DFT results

With PBEsol, we obtain for indium-site magnesium in tetragonal ordered In₀.₂₅Ga₀.₅Al₀.₂₅As (P4̄2m) (1 in every 4 substituted) (remark: doubtful) an energy of substitution of 0.15 eV.